| compound | symmetry | system | method | remark | result |
|---|---|---|---|---|---|
| AuBiAs | P3m1, No. 156 | - | DFT (r2SCAN) | - | plasma energy ħω_p 7.59 eV; r.m.s. Fermi speed 10.5 ×10⁵ m/s; resistivity–mean free path product (ρλ) 9.68 ×10⁻¹⁶ Ω m²; minimum plasma frequency 6.76 eV; maximum plasma frequency 7.98 eV; ρ × λ (best axis) 8.93 ×10⁻¹⁶ Ω m² |
| SrNi2V2O8 | I41cd, No. 110 | - | r²SCAN+U and HSE06 | - | frequency of the most intense IR-active phonon 771 cm^-1; intensity of the strongest IR band 3847 km/mol; sum of infrared (IR) band intensities 9749 km/mol; highest infrared-active longitudinal optical mode frequency 925 cm^-1 |
| K2ZnSn | Cmcm | start: r²SCAN | G0W0@r²SCAN | - | G0W0-corrected r2SCAN minimum direct band gap 1.18 eV; energy of the minimum direct gap above Eg in r²SCAN-based G₀W₀ 0.34 eV |
| Ca2BiF | P21/c | Bi vacancy, in the growth that favours it most | r²SCAN+rVV10 with HSE06 band edges | - | defect formation enthalpy with the Fermi energy at midgap 1.44 eV |
| Li2AgPO4 | Pmn21 | - | hybrid DFT (HSE06) | - | net spin moment 0.00 μ_B/atom |
| HgAlSI | P3m1, No. 156 | - | SevenNet-0 (machine-learned potential) | doubtful: it relaxed to a cell whose proportions differ from the given one's by over 8%; without LO-TO splitting | highest optical phonon frequency at Γ 436 cm^-1 |
| elemental fluorine (F) | Cmce, No. 64 | - | evGW0 from r²SCAN | - | smallest direct gap from eigenvalue self-consistent GW0 11.33 eV |
| cerussite (PbCO3) | Pnma | La on Pb's site, in the growth that favours it most | r²SCAN with HSE06 band edges | - | defect formation enthalpy with the Fermi energy at midgap -0.57 eV |